Computed values

| formula | space group | case | theory | result |
|---|---|---|---|---|
| rubidium tin bromide RbSn2Br5 | I4/mcm, no. 140 | (001) surface plane, top layer a half-occupied layer of Sn2Br, then 2 Br, from the bulk band edges | hybrid DFT (HSE06) | surface ionization potential (IP) 6.34 eV |
| magnesium mercury tin phosphide MgHgSn2P4 | I-4, no. 82 | - | r2SCAN+rVV10 | average Mg Bader charge 1.62 e; average Hg Bader charge 0.21 e; average Sn Bader charge 1.05 e; average P Bader charge -0.98 e |